When orthorhombic nickel germanide Ni₃Ge in Pmmn is calculated with r2SCAN, harmonic, at constant volume, the r²SCAN-calculated harmonic lattice heat capacity Cv at 298 K is 92.4 J/(mol K).

When rhombohedral barium metasilicate (BaSiO3) in R3̄m (element: Si) is calculated with r2SCAN, harmonic, at constant volume, the r²SCAN-calculated harmonic lattice heat capacity Cv at 298 K is 90.5 J/(mol K). Experimentally, BaSiO3 (P212121) has a heat capacity of 90 J/(mol K) (298 K).

We ran r2SCAN+rVV10, harmonic, at constant volume on monoclinic gallium aluminum telluride GaAl₂Te₃ in C2/m and found that its r²SCAN-calculated harmonic lattice heat capacity Cv at 298 K is 139.2 J/(mol K).

We ran r2SCAN, harmonic, at constant volume on Tl2Cd2TeO6 in C2/m and found that its r²SCAN-calculated harmonic lattice heat capacity Cv at 298 K is 229 J/(mol K).